r2SCAN+rVV10 gives AlSeI (P21/m) a cell volume V of 194.9 Å³ and a number of formula units Z of 2. DFT-PBEsol gives epsilon-CoSi a cell volume V of 85.12 Å³ and a number of atoms in the cell of 8. r2SCAN+rVV10 predicts that Mn2CrTe6 (P-31m, no. 162) has a cell volume V (9 atoms) of 237.8 Å³. BEEF-vdW predicts that bcc Ni has a cell volume V of 22.27 Å³ and a number of atoms in the cell of 2. DFT-PBEsol gives NaMg11Hf11TiB48 (P6/mmm) a volume of the conventional unit cell (72 atoms) of 699.1 Å³. DFT-r2SCAN gives Pr2NF3 (C2/m, no. 12) a unit cell volume (Z = 4) of 386.2 Å³. r2SCAN+U gives NiAlBO4 (Pnma, no. 62) a cell volume (28 atoms) of 240.5 Å³. optB86b-vdW gives Pb2SnAs2 (R-3m, no. 166) a unit-cell volume (hexagonal axes) of 416.8 Å³, a number of atoms in the cell of 15 and a volume per atom of 27.79 Å³. DFT-r2SCAN predicts that VCoGe (I4mm, no. 107) has a unit cell volume of 73.11 Å³ and a number of atoms in the cell of 6. r2SCAN+rVV10 predicts that ScBi (P63/mmc, no. 194) has a cell volume V (Z = 2) of 109.1 Å³. r2SCAN+D3(BJ) gives BiSb5Se4S2Te3 (P1, no. 1) a unit cell volume of 429.4 Å³ and a number of atoms in the cell of 15. DFT-r2SCAN predicts that Ta2V3 (Fmmm, no. 69) has a volume of the conventional unit cell of 305.2 Å³ and a number of formula units Z of 4.